Computed values

| formula | symmetry | theory | remark | result |
|---|---|---|---|---|
| Na$_2$MoO$_3$ | P$\bar{1}$ | r2SCAN+U | - | total magnetic moment 0.00 μB/formula unit |
| Fe2GeO4 | I41/a | r2SCAN+U | - | total magnetic moment 0.00 μB per formula unit |
| Li4Ti5Mn3O16 | Cm | PBE+U | - | net moment m per formula unit 5.01 μ_B |
| V$_2$CSb | P6$_3$/mmc | r2SCAN | - | magnetic moment per formula unit 0.00 μB |
| Na$_3$ReO$_2$N$_2$ | Fmm2 | r2SCAN+rVV10 | - | net magnetic moment 0.00 μB/formula unit |
| AgHg$_8$Cd$_7$Se$_8$S$_8$ | P1 | r2SCAN+rVV10 | - | net moment m per formula unit 0.00 μ_B |
| Ti$_2$VIr$_2$B$_2$ | Cmmm | r2SCAN | - | total magnetic moment 0.00 μB per formula unit |
| Mn$_3$CdO$_4$ | Pmmm | PBEsol | not the ground state | total magnetic moment 14.75 μB per formula unit |
| lacunar spinel Mo$_4$AlS$_8$ | F$\bar{4}$3m | PBEsol | - | magnetic moment 0.51 μB/formula unit |
| EuSnGe2P3 | Pmc21 | PBE+U | another spin order may be lower | magnetic moment per formula unit 7.13 μB |
| Zn$_7$Mn$_2$O$_9$ | Cm | r2SCAN+U | - | net magnetic moment 0.00 μB per formula unit |
| La$_2$YTe$_4$ | I$\bar{4}$2d | r2SCAN+rVV10 | - | total spin moment per formula unit 0.00 μB |
| CdAl$_2$Te$_4$ | P3m1 | vdW-DF3-opt2 | - | total spin moment per formula unit 0.00 μB |
| Mn2AuAl | P4/mmm | PBE | - | total spin moment per formula unit 0.00 μB |
| IrCo$_3$ | Pmm2 | BLYP | - | total spin moment 5.28 μB/formula unit |
| NiC2N2Se2 | C2/m | r2SCAN+rVV10 | another spin order may be lower | magnetic moment per formula unit 2.00 μB |
| LiCaSb | P4/nmm | r2SCAN+rVV10 | - | total magnetic moment 0.00 μB per formula unit |
| PaPS | I4/mmm | r2SCAN+rVV10 | - | magnetic moment 0.00 μB/formula unit |
| Na3BiPu2Se6 | C2/m | r2SCAN+rVV10 | - | total magnetic moment 0.00 μB per formula unit |
| Cs2BaEuI6 | P21/c | PBE | - | magnetic moment per formula unit 7.0 μB |
| rock-salt CoO | - | PBE+U | in its own antiferromagnetic order | magnetic moment 0.00 μB/formula unit |
| Ti$_3$Al$_{25}$ | R$\bar{3}$m | r2SCAN | - | net moment m per formula unit 0.00 μ_B |
| Li$_2$CoGeO$_4$ | P2/m | SCAN | another spin order may be lower | total magnetic moment per formula unit 3.00 μB |
| CeOF | P4/nmm | vdW-DF2 | - | total spin moment 0.99 μB/formula unit |
| Fe3NiN | Pm-3m | PBEsol | - | total magnetic moment 7.55 μB per formula unit |
| Ti$_4$CAs$_2$ | Pbam | r2SCAN | - | total magnetic moment 0.86 μB per formula unit |
| Na$_3$Li(C$_2$O$_4$)$_2$ | P1 | r2SCAN+rVV10 | - | total spin moment per formula unit 0.00 μB |
| RhCo$_2$Pt$_2$Al$_5$ | P4/mmm | TM | another spin order may be lower | net magnetic moment 0.8 μB/formula unit |
| Na4SnSe4 | P-421c | r2SCAN+rVV10 | - | net magnetic moment 0.00 μB/formula unit |
| GePoO$_4$ | P2/c | r2SCAN | - | total magnetic moment 0.00 μB/formula unit |
| Y$_4$NbV$_3$Si$_4$ | I$\bar{4}$2m | BEEF-vdW | another spin order may be lower | net moment m per formula unit 0.70 μ_B |
| Na$_2$CrO$_4$ | Cmcm | r2SCAN+rVV10 | - | net magnetic moment 0.00 μB/formula unit |